DFT results

Formula	Space group	Method	Energy relative to the I4/mmm order [meV/atom]
Sr₆ZnAl	Cmmm, orthorhombic	MACE-MPA-0 (machine-learned potential)	4.361